Simulation summary

Q: What does DFT-r2SCAN give for Ca2MnFeSn2 [P4/nmm]?
A: The density is 4.84 g/cc, the E_hull (compound itself excluded from the hull) is 115 meV/atom, the cohesive energy is 3.50 eV per atom and the density of states at the Fermi level is 0.03 per eV per atom.

Task: estimate the DFT-PBE result for Mo₃ThC₄ [Pm-3n, cubic] (nonmagnetic calculation).
Answer: density 8.77 g/cc, cohesive energy 6.51 eV per atom and density of states at the Fermi level 1.22 per eV per atom